Q: What does r2SCAN+rVV10 and r2SCAN give for tetragonal BaSiP2 in No. 122 (remark: signs depend on the cell's orientation)?
A: The piezoelectric charge coefficient d14 is 5.1 pC/N and the piezoelectric charge coefficient d36 is 17.5 pC/N.

Task: estimate the r2SCAN+rVV10 and r2SCAN result for triclinic BaAg2SiSe3S in No. 1 (remark: signs depend on the cell's orientation).
Answer: piezoelectric charge coefficient d11 3.8 pC/N, piezoelectric charge coefficient d12 -2.9 pC/N, piezoelectric charge coefficient d13 0.5 pC/N, piezoelectric charge coefficient d14 3.2 pC/N, piezoelectric charge coefficient d15 -0.7 pC/N and piezoelectric charge coefficient d16 -3.8 pC/N

Task: estimate the DFT-r2SCAN result for cubic Sr4Bi6O19 in No. 197 (remark: signs depend on the cell's orientation).
Answer: piezoelectric charge coefficient d14 -20.7 pC/N

Task: estimate the DFT-r2SCAN result for monoclinic BaTa2N4 in No. 9 (remark: signs depend on the cell's orientation).
Answer: piezoelectric charge coefficient d11 45.1 pC/N, piezoelectric charge coefficient d12 -40.4 pC/N, piezoelectric charge coefficient d13 -31.6 pC/N, piezoelectric charge coefficient d15 -15.8 pC/N, piezoelectric charge coefficient d24 -9.4 pC/N and piezoelectric charge coefficient d26 -27.5 pC/N

Task: estimate the DFT-r2SCAN result for triclinic La5Y11O24 in No. 1 (remark: signs depend on the cell's orientation).
Answer: piezoelectric charge coefficient d21 0.1 pC/N, piezoelectric charge coefficient d22 -0.2 pC/N, piezoelectric charge coefficient d23 -0.4 pC/N, piezoelectric charge coefficient d24 0.5 pC/N, piezoelectric charge coefficient d25 0.1 pC/N and piezoelectric charge coefficient d26 -0.3 pC/N

Task: estimate the r2SCAN+rVV10 and r2SCAN result for monoclinic ordered Mg0.5Cd0.5Te0.25Se0.75 in No. 5 (remark: signs depend on the cell's orientation).
Answer: piezoelectric charge coefficient d14 -4.7 pC/N, piezoelectric charge coefficient d16 6.8 pC/N, piezoelectric charge coefficient d21 4.3 pC/N, piezoelectric charge coefficient d22 -0.9 pC/N, piezoelectric charge coefficient d23 -3.2 pC/N and piezoelectric charge coefficient d25 -5.8 pC/N

Task: estimate the r2SCAN+rVV10 and PBEsol+U result for Zn4MnTe4Se in I-4 (remark: signs depend on the cell's orientation).
Answer: piezoelectric charge coefficient d14 -1.1 pC/N, piezoelectric charge coefficient d15 -0.6 pC/N, piezoelectric charge coefficient d31 -0.2 pC/N and piezoelectric charge coefficient d36 -1.1 pC/N

Task: estimate the r2SCAN+rVV10 and r2SCAN result for BaSrMgP2 in Cmc21 (remark: signs depend on the cell's orientation).
Answer: piezoelectric charge coefficient d15 1.3 pC/N, piezoelectric charge coefficient d24 11.4 pC/N, piezoelectric charge coefficient d31 -0.1 pC/N, piezoelectric charge coefficient d32 11.6 pC/N and piezoelectric charge coefficient d33 -15.9 pC/N

Q: What does r2SCAN+U and HSE06 give for rhombohedral Sr6Ni5O15 in No. 155 (remark: signs depend on the cell's orientation)?
A: The piezoelectric charge coefficient d11 is -1.1 pC/N and the piezoelectric charge coefficient d14 is -3.0 pC/N.

Q: What does r2SCAN+U and HSE06 give for monoclinic CuCoTeO6 in No. 7 (remark: signs depend on the cell's orientation)?
A: The piezoelectric charge coefficient d11 is -1.3 pC/N, the piezoelectric charge coefficient d12 is 1.8 pC/N, the piezoelectric charge coefficient d13 is 0.0 pC/N, the piezoelectric charge coefficient d15 is 1.2 pC/N, the piezoelectric charge coefficient d24 is 1.5 pC/N and the piezoelectric charge coefficient d26 is 0.2 pC/N.

Task: estimate the r2SCAN+U and HSE06 result for monoclinic Ba3MgMo2O9 in No. 5 (remark: signs depend on the cell's orientation).
Answer: piezoelectric charge coefficient d34 -3.0 pC/N and piezoelectric charge coefficient d36 2.9 pC/N

Task: estimate the r2SCAN+U and HSE06 result for hexagonal Ba3Fe2TeO9 in No. 186 (remark: signs depend on the cell's orientation).
Answer: piezoelectric charge coefficient d15 -10.3 pC/N, piezoelectric charge coefficient d31 -0.9 pC/N and piezoelectric charge coefficient d33 -1.4 pC/N

Task: estimate the DFT-r2SCAN result for KBrO3 in R3m (remark: signs depend on the cell's orientation).
Answer: piezoelectric charge coefficient d15 -24.2 pC/N, piezoelectric charge coefficient d22 -1.4 pC/N, piezoelectric charge coefficient d31 6.2 pC/N and piezoelectric charge coefficient d33 -44.7 pC/N

Q: What does DFT-r2SCAN give for Cu2CdGeTeS3 in Cm (remark: signs depend on the cell's orientation)?
A: The piezoelectric charge coefficient d31 is -0.2 pC/N, the piezoelectric charge coefficient d32 is -2.6 pC/N, the piezoelectric charge coefficient d33 is 3.3 pC/N and the piezoelectric charge coefficient d35 is -0.7 pC/N.

Q: What does DFT-r2SCAN give for GaAl3N4 in Pm (remark: signs depend on the cell's orientation)?
A: The piezoelectric charge coefficient d31 is 0.0 pC/N, the piezoelectric charge coefficient d32 is -0.1 pC/N, the piezoelectric charge coefficient d33 is 0.1 pC/N and the piezoelectric charge coefficient d35 is -2.8 pC/N.

Task: estimate the r2SCAN+rVV10 and r2SCAN result for triclinic ZnIn2Te3S in No. 1 (remark: signs depend on the cell's orientation).
Answer: piezoelectric charge coefficient d31 2.9 pC/N, piezoelectric charge coefficient d32 -0.7 pC/N, piezoelectric charge coefficient d33 -2.1 pC/N, piezoelectric charge coefficient d34 1.0 pC/N, piezoelectric charge coefficient d35 0.7 pC/N and piezoelectric charge coefficient d36 6.4 pC/N

Task: estimate the r2SCAN+rVV10 and r2SCAN result for 4H-SnS2 in P63mc (remark: signs depend on the cell's orientation).
Answer: piezoelectric charge coefficient d15 6.0 pC/N, piezoelectric charge coefficient d31 -0.1 pC/N and piezoelectric charge coefficient d33 0.9 pC/N

Task: estimate the DFT-r2SCAN result for triclinic BaCu2SiSeS3 in No. 1 (remark: signs depend on the cell's orientation).
Answer: piezoelectric charge coefficient d31 8.3 pC/N, piezoelectric charge coefficient d32 -7.5 pC/N, piezoelectric charge coefficient d33 0.1 pC/N, piezoelectric charge coefficient d34 -7.7 pC/N, piezoelectric charge coefficient d35 3.9 pC/N and piezoelectric charge coefficient d36 7.7 pC/N

Task: estimate the DFT-r2SCAN result for triclinic IrSi3P2 in No. 1 (remark: signs depend on the cell's orientation).
Answer: piezoelectric charge coefficient d31 0.0 pC/N, piezoelectric charge coefficient d32 0.0 pC/N, piezoelectric charge coefficient d33 -0.4 pC/N, piezoelectric charge coefficient d34 0.0 pC/N, piezoelectric charge coefficient d35 -0.4 pC/N and piezoelectric charge coefficient d36 -0.2 pC/N

Q: What does r2SCAN+rVV10 and r2SCAN give for trigonal BaTaNbS6 in No. 143 (remark: signs depend on the cell's orientation)?
A: The piezoelectric charge coefficient d11 is -2.2 pC/N, the piezoelectric charge coefficient d14 is -3.3 pC/N, the piezoelectric charge coefficient d15 is 21.0 pC/N, the piezoelectric charge coefficient d22 is -0.5 pC/N, the piezoelectric charge coefficient d31 is -3.6 pC/N and the piezoelectric charge coefficient d33 is -16.8 pC/N.

Task: estimate the r2SCAN and HSE06 result for triclinic Gd3Y5O12 in No. 1 (remark: signs depend on the cell's orientation).
Answer: piezoelectric charge coefficient d31 0.0 pC/N, piezoelectric charge coefficient d32 0.0 pC/N, piezoelectric charge coefficient d33 0.1 pC/N, piezoelectric charge coefficient d34 0.1 pC/N, piezoelectric charge coefficient d35 0.1 pC/N and piezoelectric charge coefficient d36 0.0 pC/N

Task: estimate the r2SCAN+U and HSE06 result for ZnFeO(PO4) in Cc (remark: signs depend on the cell's orientation).
Answer: piezoelectric charge coefficient d11 1.2 pC/N, piezoelectric charge coefficient d12 -1.5 pC/N, piezoelectric charge coefficient d13 4.2 pC/N, piezoelectric charge coefficient d15 -6.2 pC/N, piezoelectric charge coefficient d24 1.9 pC/N and piezoelectric charge coefficient d26 -1.3 pC/N

Task: estimate the r2SCAN+rVV10 and r2SCAN result for rhombohedral ordered Mg0.5Cd0.5Se0.5S0.5 in No. 160 (remark: signs depend on the cell's orientation).
Answer: piezoelectric charge coefficient d15 2.9 pC/N, piezoelectric charge coefficient d22 5.0 pC/N, piezoelectric charge coefficient d31 3.2 pC/N and piezoelectric charge coefficient d33 -6.4 pC/N

Task: estimate the r2SCAN+U and HSE06 result for ZnMnO2 in Pna21 (remark: signs depend on the cell's orientation).
Answer: piezoelectric charge coefficient d15 14.9 pC/N, piezoelectric charge coefficient d24 14.7 pC/N, piezoelectric charge coefficient d31 7.1 pC/N, piezoelectric charge coefficient d32 8.4 pC/N and piezoelectric charge coefficient d33 -15.2 pC/N

Q: What does r2SCAN and HSE06 give for triclinic AgMg2WO6 in No. 1 (remark: signs depend on the cell's orientation)?
A: The piezoelectric charge coefficient d11 is -2.6 pC/N, the piezoelectric charge coefficient d12 is 5.4 pC/N, the piezoelectric charge coefficient d13 is 1.1 pC/N, the piezoelectric charge coefficient d14 is -22.4 pC/N, the piezoelectric charge coefficient d15 is -2.1 pC/N and the piezoelectric charge coefficient d16 is 5.6 pC/N.

Task: estimate the DFT-r2SCAN result for hexagonal Y3WO6(BO3) in No. 173 (remark: signs depend on the cell's orientation).
Answer: piezoelectric charge coefficient d14 -4.9 pC/N, piezoelectric charge coefficient d15 11.0 pC/N, piezoelectric charge coefficient d31 0.4 pC/N and piezoelectric charge coefficient d33 1.3 pC/N

Task: estimate the r2SCAN and HSE06 result for Cu2AsPO7 in Cm (remark: signs depend on the cell's orientation).
Answer: piezoelectric charge coefficient d11 -2.1 pC/N, piezoelectric charge coefficient d12 -0.8 pC/N, piezoelectric charge coefficient d13 1.3 pC/N, piezoelectric charge coefficient d15 -0.8 pC/N, piezoelectric charge coefficient d24 0.4 pC/N and piezoelectric charge coefficient d26 -5.7 pC/N

Q: What does DFT-r2SCAN give for stannite CuZn2GaSe4 in I-42m (remark: signs depend on the cell's orientation)?
A: The piezoelectric charge coefficient d14 is 0.0 pC/N and the piezoelectric charge coefficient d36 is -0.3 pC/N.

Task: estimate the DFT-r2SCAN result for tetragonal B2CS in No. 122 (remark: signs depend on the cell's orientation).
Answer: piezoelectric charge coefficient d14 3.5 pC/N and piezoelectric charge coefficient d36 3.4 pC/N

Task: estimate the r2SCAN+rVV10 and r2SCAN result for tetragonal Ba4Ga4SnSe12 in No. 114 (remark: signs depend on the cell's orientation).
Answer: piezoelectric charge coefficient d14 2.1 pC/N and piezoelectric charge coefficient d36 -7.8 pC/N

Task: estimate the r2SCAN+U and HSE06 result for monoclinic MgCrP2O7 in No. 5 (remark: signs depend on the cell's orientation).
Answer: piezoelectric charge coefficient d34 10.2 pC/N and piezoelectric charge coefficient d36 -6.4 pC/N

Task: estimate the r2SCAN+rVV10 and r2SCAN result for trigonal AlSiAsS in No. 156 (remark: signs depend on the cell's orientation).
Answer: piezoelectric charge coefficient d15 6.2 pC/N, piezoelectric charge coefficient d22 0.1 pC/N, piezoelectric charge coefficient d31 -0.4 pC/N and piezoelectric charge coefficient d33 4.0 pC/N